First-principles data

With HISS, we obtain for SrPtAl₂Si (I4mm, no. 107) a density of states within about 0.2 eV of the Fermi level of 0.271 states/eV per atom.

Calculations on WCrSi2C4 (P3m1) with HISS yield a density of states within about 0.2 eV of the Fermi level of 0.160 states/eV per atom, a spin polarisation near the Fermi level of 63.25 % and a largest spin moment on one atom of 2.484 μB.